Within r2SCAN+D3(BJ), a 2D sheet of Sb2Se2Te (bilayer, 0° twist, Se atop Se) is found to have an adhesion energy between the two layers of 0.189 J/m². Within PBE+D3(BJ), a 2D sheet of SnS2 (double layer, interlayer rotation 180°, S–S eclipsed across the interface) is found to have an adhesion energy between the two layers of 0.185 J/m².